Simulation summary

Sr2ON2 in I41/amd
functional: HSE06 hybrid DFT
HSE06-calculated average altermagnetic (AM) splitting of opposite-spin bands: 0.093 eV